## rhombohedral ZnInAsSe (space group No. 160)
r²SCAN results
unit cell volume (hexagonal axes): 310.0 Å³
number of atoms in the cell: 12
volume per atom: 25.83 Å³

## cubic W2VMo (space group No. 225)
AM05 results
unit cell volume: 237.0 Å³
number of formula units Z: 4

## CaLa3Mg5 (space group P4/nmm)
r²SCAN results
unit cell volume: 1096 Å³
number of atoms in the cell: 36

## tetragonal Sr3HfFe2O9 (space group No. 123)
r²SCAN results
unit cell volume: 183.7 Å³
number of formula units Z: 1
volume per atom: 12.24 Å³

## Al4Sb3As (space group R-3m)
vdW-DF3-opt2 results
unit cell volume (hexagonal axes): 536.2 Å³
number of formula units Z: 3

## tetragonal TiTaC2 (space group No. 123)
r²SCAN results
unit cell volume (Z = 1): 42.60 Å³

## monoclinic BaGa2MoS6 (space group No. 15)
r²SCAN results
unit cell volume (Z = 4): 933.6 Å³

## spinel ZnCr2S4 (space group Fd-3m)
PBE0 results
unit cell volume: 1003 Å³
number of atoms in the cell: 56

## Ag4Si5O12 (space group I-4)
r²SCAN results
unit cell volume: 966.8 Å³
number of atoms in the cell: 42

## Sc3InN4 (space group Cmmm)
PBEsol results
unit cell volume: 184.8 Å³
number of formula units Z: 2

## SrAlGaS2Se2 (space group Ama2)
r2SCAN+D4 results
unit cell volume (Z = 4): 701.3 Å³

## monoclinic SrPbHgO2ICl (space group No. 8)
MACE-MPA-0 (machine-learned potential) results
unit cell volume: 368.5 Å³
number of atoms in the cell: 14
volume per atom: 26.32 Å³

## monoclinic Pd8Si2P (space group No. 12)
r²SCAN results
unit cell volume: 315.7 Å³
number of formula units Z: 2
volume per atom: 14.35 Å³

## hexagonal cesium oxide (space group No. 194)
PBEsol+D3(BJ) results
remark: doubtful: it relaxed to a cell whose proportions differ from the given one's by over 8%
unit cell volume (Z = 2): 164.0 Å³

## ZnSnCl6 (space group R-3)
LDA results
unit cell volume (hexagonal axes): 510.9 Å³
number of formula units Z: 3

## CuCoAuSe3 (space group P2/m)
r2SCAN+rVV10 results
unit cell volume (12 atoms): 249.6 Å³

## rhombohedral Cd2Hg6SeSTe6 (space group No. 160)
Stillinger-Weber (force field) results
unit cell volume (hexagonal axes): 1527 Å³
number of atoms in the cell: 48

## orthorhombic Cu2Au2In5Sn3 (space group No. 42)
HSE06 results
unit cell volume: 1103 Å³
number of atoms in the cell: 48
volume per atom: 22.99 Å³

## Ni6Cu2C (space group Fm-3m)
PET-OMat-S (machine-learned potential) results
unit cell volume: 378.1 Å³
number of atoms in the cell: 36

## orthorhombic Ta4WMo3 (space group No. 47)
r²SCAN results
unit cell volume: 133.7 Å³
number of atoms in the cell: 8

## orthorhombic Zr3O4 (space group No. 69)
r²SCAN results
unit cell volume: 346.9 Å³
number of formula units Z: 4
volume per atom: 12.39 Å³

## NaAgAu2Ti2O6 (space group C2)
r²SCAN results
unit cell volume (Z = 2): 308.9 Å³

## triclinic Al2V3Mo7O18 (space group No. 1)
r2SCAN+U results
unit cell volume: 327.9 Å³
number of atoms in the cell: 30

## orthorhombic LiCoPaO4 (space group No. 74)
r2SCAN+U results
unit cell volume (28 atoms): 364.3 Å³
volume per atom: 13.01 Å³